{"formula": "melt-quenched amorphous Hf0.86La0.14O1.76N0.11", "xc": "r2SCAN with HSE06's shift", "remark": "a learned potential made the glass", "calculated Tauc gap [eV]": 4.563, "optical constant n at 633 nm": 2.155}
{"formula": "monoclinic Sr3NbO6", "sg": "P21/c", "xc": "r²SCAN", "V/N [A^3/atom]": 15}
{"formula": "monoclinic ZnGeF4", "sg": "C2/c", "xc": "r2SCAN+rVV10", "E_hull [meV per atom]": 136, "cohesive energy [eV atom⁻¹]": 3.86, "theoretical density [g/cm^3]": 4.35}
{"formula": "rhombohedral In3Al4Sb7", "sg": "R3m", "xc": "vdW-DF-C09", "remark": "doubtful: it includes the strain energy of another functional's geometry", "enthalpy of formation [eV atom⁻¹]": -0.1}
{"formula": "BaGe2S5", "sg": "Fd-3m", "case": "electrons", "xc": "HSE06+SOC", "(PF/τ)_max (300 K) [×10¹⁰ W/(m K² s)]": 12, "(PF/τ)_max (600 K) [×10¹⁰ W/(m K² s)]": 18, "(PF/τ)_max (900 K) [×10¹⁰ W/(m K² s)]": 26}
{"formula": "tetragonal TiNb5Ir2", "sg": "P-4m2", "case": "(110) face, a half-occupied layer of TiNb termination above 2 Nb", "xc": "r²SCAN", "surface energy [J/m^2]": 2.8}
{"formula": "Mg4NiBi", "sg": "Immm", "xc": "r²SCAN", "modulus of the bismuth nuclear quadrupole coupling e²Qq/h [MHz]": 276, "maximum bismuth nuclear quadrupole resonance (NQR) frequency [MHz]": 45.2}
{"formula": "KH2PO4", "sg": "P2/c", "xc": "r²SCAN", "minimum hydrogen–oxygen bond distance d_min [Å]": 0.99, "minimum phosphorus–oxygen bond distance d_min [Å]": 1.49, "minimum potassium–oxygen bond distance d_min [Å]": 2.60}
{"formula": "K3HgI3", "sg": "R-3", "xc": "r2SCAN+rVV10", "average QTAIM charge of K [e]": 0.83, "average QTAIM charge of Hg [e]": -0.10, "average QTAIM charge of I [e]": -0.80}
{"formula": "tetragonal Hf2Rh4Pt2B", "sg": "I4/mmm", "xc": "r²SCAN", "EFG asymmetry (Hf)": 0.00, "electric field gradient Vzz at Rh [×10²¹ V/m²]": 2.52}
{"formula": "monoclinic double perovskite Sr2YbNbO6", "case": "T = 600 K", "xc": "r²SCAN", "frequency at which the normalised accumulated lattice thermal conductivity reaches 50% [cm-1]": 58, "frequency at which the normalised accumulated lattice thermal conductivity reaches 90% [cm-1]": 166}
{"formula": "tetragonal YRh2B2C", "sg": "I4/mmm", "xc": "r²SCAN", "ρa(300 K) [μΩ·cm]": 17, "ρc(300 K) [μΩ·cm]": 21}
{"formula": "tetragonal CuGaSiSe4", "sg": "I-4", "xc": "PBEsol+U", "calculated direct band gap [eV]": 1.730}
{"formula": "AlGe3N5", "sg": "C2/m", "xc": "r²SCAN", "theoretical density [g/cm^3]": 4.51, "signed distance to the hull of all other phases (positive above) [meV per atom]": 69, "cohesive energy [eV atom⁻¹]": 4.77}
{"formula": "triclinic Bi25GaO39", "sg": "P1", "case": "point defect H_{i}", "xc": "r2SCAN with HSE06 band edges", "trap level Et − Ev (+1/-1) [eV]": 2.68, "trap depth Ec − Et (+1/-1) [eV]": 0.74}
{"formula": "orthorhombic Ba2Y(CO3)2F3", "sg": "Pbcn", "case": "point defect Cl_{O}, 8d site (0.09, 0.48, 0.89)", "xc": "HSE", "remark": "further charges may be stable", "trap level Et − Ev (+1/-1) [eV]": 4.11, "trap depth Ec − Et (+1/-1) [eV]": 3.25}
{"formula": "SiC", "case": "Ga migration by the vacancy mechanism, 4H, on Si's site, paired with a vacancy of Si, charge -2, unpaired electrons: 3", "xc": "RPA+ on r2SCAN's orbitals", "remark": "The lowest form has the vacancy as far from the guest as the definition allows, so they may repel, and be kept together only by the definition; At the lowest form or the saddle a carrier is only weakly bound, and spreads over much of the supercell; If the spin changes on the way, to 1 unpaired electrons, the barrier in r2SCAN could be as low as 3.64 eV; If the spin changes on the way, to 1 unpaired electrons, the barrier in HSE06 could be as low as 3.52 eV; r2SCAN's gap at that k-point is only 0.37 eV in one structure, and the RPA is unsure at small gaps; The program warned of lost_moment; this method missed its lab check", "diffusion barrier in the (0 0 1) plane [eV]": 3.86}
{"formula": "monoclinic Ca2Al3InO8", "sg": "Pm", "xc": "GGA-PBEsol", "enthalpy of formation [eV atom⁻¹]": -2.8}
{"formula": "tetragonal Ba2Mg3ZnGe4", "sg": "P-4m2", "xc": "r²SCAN", "germanium 4p occupation number per atom": 3.9, "centroid of the occupied Ge 4p PDOS (EF = 0) [eV]": -1.99}
{"formula": "tetragonal Ba5Sr4", "sg": "I4/mmm", "case": "(100) face, 2 Ba termination above Sr", "xc": "r²SCAN", "work function Φ [eV]": 2.4}
{"formula": "Bi2NiTcO6", "sg": "R3", "xc": "r2SCAN+rVV10", "V/N [A^3/atom]": 12}
{"formula": "tetragonal ScInN2", "sg": "P4/nmm", "xc": "LDA (VWN)", "effective mass of electrons [mₑ]": 0.30}
{"formula": "hexagonal Ti2AlC(0001) on cubic TaN(100)", "xc": "r2SCAN+rVV10", "work of separation [J/m^2]": 3.96, "minimum distance across the interface d_min [Å]": 2.08, "work function difference (Ti2AlC minus TaN) [eV]": 1.72}
{"formula": "K3HoBi2Se6", "sg": "C2/m", "xc": "r2SCAN+rVV10", "minimum holmium–selenium bond distance d_min [Å]": 2.87, "minimum bismuth–selenium bond distance d_min [Å]": 2.95, "minimum potassium–selenium bond distance d_min [Å]": 3.26}